compound	symmetry	method	result
SrTiO<sub>3</sub>	No. 148	rigid-ion Morse (force field)	cell volume (hexagonal axes, Z = 6) 410.8 Å³
Mo<sub>3</sub>Ni<sub>2</sub>AgAl<sub>15</sub>	No. 8	DFT-r2SCAN	cell volume 637.7 Å³; number of formula units Z 2
CsKCrO3	Cmce	PBE+U	cell volume (48 atoms) 1044 Å³
Pt<sub>2</sub>S<sub>3</sub>Se	No. 8	rVV10	cell volume 238.0 Å³; number of formula units Z 2
Cs<sub>2</sub>LiLaI<sub>6</sub>	No. 87	r²SCAN+rVV10	cell volume (Z = 2) 875.4 Å³
NbCr<sub>2</sub>MnO<sub>8</sub>	No. 8	DFT-r2SCAN	cell volume (Z = 2) 279.1 Å³
TaMn<sub>2</sub>	No. 194	r²SCAN0	cell volume 197.3 Å³; number of atoms in the cell 12; volume per atom 16.44 Å³
Ga3AlN4	P3m1	MACE-MPA-0 (machine-learned potential)	cell volume 91.54 Å³; number of formula units Z 1; volume per atom 11.44 Å³
ZrTiN<sub>2</sub>	No. 164	DFT-r2SCAN	cell volume 86.39 Å³; number of formula units Z 2
LaAl4	I4/mmm	PET-MAD-S 1.6 (machine-learned potential)	cell volume (Z = 2) 209.9 Å³
LaAu<sub>2</sub>B<sub>2</sub>C	No. 139	MACE-MPA-0 (machine-learned potential)	cell volume (12 atoms) 178.7 Å³
MnPd4Au3	I4/mmm	DFT-r2SCAN	cell volume (16 atoms) 254.4 Å³
NiPdPb<sub>2</sub>O<sub>8</sub>	No. 44	PET-MAD-S 1.6 (machine-learned potential)	cell volume (Z = 2) 284.3 Å³
InAl<sub>2</sub>BAs<sub>4</sub>	No. 156	PET-MAD-S 1.6 (machine-learned potential)	cell volume (8 atoms) 175.5 Å³; volume per atom 21.94 Å³
Sn<sub>3</sub>Si<sub>5</sub>	No. 6	MACE-MPA-0 (machine-learned potential)	cell volume 204.1 Å³; number of formula units Z 1
cubic perovskite CsPbBr<sub>3</sub>	-	r²SCAN+rVV10	cell volume (5 atoms) 203.8 Å³
GeSSe	No. 3	HSE06+D3(BJ)	cell volume 70.10 Å³; number of atoms in the cell 3; volume per atom 23.37 Å³
Heusler Co<sub>2</sub>FeSn	-	HSE12s	cell volume 229.4 Å³; number of atoms in the cell 16
Ta<sub>2</sub>W<sub>5</sub>Ru	No. 69	DFT-PBE	cell volume 521.3 Å³; number of formula units Z 4
K<sub>2</sub>H<sub>2</sub>P<sub>2</sub>O<sub>6</sub>·2H<sub>2</sub>O	No. 14	DFT-r2SCAN	cell volume 842.4 Å³; number of atoms in the cell 72; volume per atom 11.70 Å³
K2SnF6	P42/mnm	DFT-PBE	cell volume (18 atoms) 361.6 Å³
TiNbSi<sub>4</sub>	No. 22	MACE-MPA-0 (machine-learned potential)	cell volume 347.9 Å³; number of formula units Z 4; volume per atom 14.50 Å³
Cs<sub>3</sub>ClBr<sub>2</sub>	No. 164	DFT-HSE06	cell volume 285.4 Å³; number of atoms in the cell 6; volume per atom 47.57 Å³
Ba2FeSnO6	#123	MACE-MPA-0 (machine-learned potential)	cell volume (10 atoms) 139.0 Å³
La<sub>2</sub>Fe<sub>2</sub>C<sub>2</sub>N	No. 12	DFT-r2SCAN	cell volume 199.6 Å³; number of formula units Z 2; volume per atom 14.26 Å³
VIBr<sub>2</sub>	No. 2	r²SCAN+U+rVV10	cell volume 243.2 Å³; number of formula units Z 2; volume per atom 30.40 Å³
WCo2	I4/mmm	DFT-PBEsol	cell volume 72.12 Å³; number of formula units Z 2
Sc<sub>3</sub>HfZr<sub>2</sub>P<sub>6</sub>	No. 12	DFT-HSE06	cell volume (Z = 2) 438.4 Å³
MgMnRhSn	No. 119	DFT-r2SCAN	cell volume 132.8 Å³; number of atoms in the cell 8
NbTaCo<sub>3</sub>Ir	No. 160	DFT-PBEsol	cell volume (hexagonal axes) 236.1 Å³; number of formula units Z 3
In2PSb	R3m	DFT-PBE	cell volume (hexagonal axes) 375.7 Å³; number of formula units Z 3
SrAl<sub>2</sub>PbO<sub>6</sub>	No. 155	DFT (LDA)	cell volume (hexagonal axes) 310.0 Å³; number of atoms in the cell 30